Computed values

We ran DFT (r2SCAN) on AlInSi2O7 [C2] and found that its mean distance from In to its 6 nearest neighbours is 2.221 Å and its mean distance from Al to its 6 nearest neighbours is 1.927 Å.